We ran r2SCAN meta-GGA on CN2TiV2 (P-6m2) (remark: doubtful) and found that its formation energy is -1.06 eV atom⁻¹.